First-principles data

r²SCAN+D3(BJ) run on Mg2HgZnS4 in R3m finished: volume of the conventional unit cell (hexagonal axes, 24 atoms) = 535.8 Å³
SevenNet-0 (machine-learned potential) run on ScPtAu7 in Imm2 finished: cell volume V = 322.4 Å³, number of atoms in the cell = 18
r²SCAN run on HfZr3C2S2 in P3m1 finished: unit cell volume = 122.8 Å³, number of atoms in the cell = 8, volume per atom = 15.35 Å³
vdW-DF-cx run on RuIn3 in P42/mnm finished: volume of the conventional unit cell = 354.6 Å³, number of formula units Z = 4
r²SCAN+rVV10 run on InCrS3 in Cmc21 finished: volume of the unit cell (Z = 4) = 410.4 Å³
GFN1-xTB (tight binding) run on ZrTi3O8 in Cm finished: unit cell volume = 272.1 Å³, number of atoms in the cell = 24
r²SCAN+D3(BJ)-ATM run on VGe2 in P6222 finished: unit cell volume = 128.2 Å³, number of formula units Z = 3
MACE-MPA-0 (machine-learned potential) run on rutile (TiO2) finished: cell volume V (6 atoms) = 64.08 Å³, volume per atom = 10.68 Å³